zircon-type yttrium chromate(V) was studied in r²SCANh, where its net moment per formula unit equals 0.00 μB.

Within HLE17, tetragonal Fe6Ga2N (P4/mmm) is found to have a net moment per formula unit of 14.20 μB.

Li3V2Sb4 (P63/mmc) was studied in DFT-PBEsol (remark: the magnetic order is undecided), where its net moment per formula unit equals 0.76 μB.

Within LAK, orthorhombic FePtNi2 (Pmma) (remark: another spin order may be lower) is found to have a net moment per formula unit of 5.32 μB.